compound & symmetry & theory & bulk modulus K [GPa] \\
\hline
Nb2PdAu & Cmmm & r²SCAN & 201 \\